At the PET-OMat-S (machine-learned potential) level, Lu replacing Mg (LuMg) in post-perovskite MgSiO3 (1 out of 6) shows a substitutional energy of -0.11 eV.

According to DFT (r2SCAN), Fe5Co3 (Pmmm) has a ħω_p (intraband, unscreened) of 6.19 eV, a smallest eigenvalue of the unscreened plasma frequency tensor of 6.08 eV, a first (lowest) plasmon energy of 6.96 eV, a plasmonic quality factor −ε1/ε2 at 633 nm of 0.02, a solar absorptance of an opaque sample of 38 % and a light transmittance τv of a 10 nm layer of 23 %.

According to r²SCAN+rVV10 with HSE06 band edges, HfS2/BiI3 bilayer has a band offset CBM(HfS2) − CBM(BiI3) of -0.223 eV.

At the DFT (PBEsol) level, Li2TlAlSe4 (I-4) shows a lowest zone-centre optic mode frequency (negative when imaginary) of 54.12 cm⁻¹, a one-third of the trace of the high-frequency dielectric tensor of 6.634 and a n∞ (orientational average) of 2.576.